As2PPd8 in No. 12 was studied in r²SCAN, where its reflectivity at 450 nm equals 46 %, its reflectivity at 550 nm equals 52 %, its reflectivity at 633 nm equals 57 % and its reflectivity at 650 nm equals 57 %.